Computed values

At the PET-MAD-S 1.6+D3(BJ) (machine-learned potential) level, Bi3AsSe3Te3 in R3m shows a unit-cell volume (hexagonal axes, 30 atoms) of 901.1 Å³.

At the r²SCAN level, orthorhombic CsLiMo3O10 in No. 62 shows a unit-cell volume of 927.0 Å³, a number of formula units Z of 4 and a volume per atom of 15.45 Å³.